Computed values

[BLYP] YNiGe3 (Cmmm): unit cell volume = 389.4 Å³, number of formula units Z = 4, volume per atom = 19.47 Å³
[PBEsol] In2Al2P3Sb (Cm): volume of the conventional unit cell = 393.9 Å³, number of formula units Z = 2, volume per atom = 24.62 Å³
[EAM (force field)] Ag9Cu (Pmmm) (remark: doubtful: it relaxed to a cell whose proportions differ from the given one's by over 8%): unit cell volume = 166.8 Å³, number of atoms in the cell = 10, volume per atom = 16.68 Å³
[PBEsol] Hf2Zr2Co4ZnCd (C2): unit cell volume = 313.8 Å³, number of formula units Z = 2
[optB86b-vdW] BaAgSn (P63/mmc): volume of the conventional unit cell (Z = 2) = 191.1 Å³
[HSE06] Al4TiO8 (C2/m): unit cell volume = 263.4 Å³, number of atoms in the cell = 26
[r²SCAN] Sc6Ta3C6S2Br (P63/mmc): unit-cell volume (36 atoms) = 496.4 Å³
[r²SCAN] SrNi2B2 (C2/c): conventional cell volume (20 atoms) = 262.4 Å³
[PBEsol] Ge3S2Se (Immm): unit cell volume = 238.3 Å³, number of atoms in the cell = 12
[r²SCAN] NaCl-type NpP: cell volume = 185.6 Å³, number of formula units Z = 4
[PET-OMAD-S (machine-learned potential)] GaB4P5 (Cm): volume of the unit cell (Z = 2) = 258.6 Å³
[r²SCAN+rVV10] BiSb (P63mc): volume of the conventional unit cell (4 atoms) = 175.2 Å³
[MACE-MPA-0 (machine-learned potential)] KOsAlH6 (P312): volume of the conventional unit cell (9 atoms) = 105.0 Å³
[HSE06] CsZnAuTe2 (Cmme): volume of the conventional unit cell = 719.4 Å³, number of formula units Z = 4
[r²SCAN] TaVGeC (P-6m2): unit-cell volume = 103.9 Å³, number of atoms in the cell = 8, volume per atom = 12.99 Å³
[LAK] K2Zn(CN)4 (Fd-3m): cell volume V = 1918 Å³, number of formula units Z = 8, volume per atom = 21.80 Å³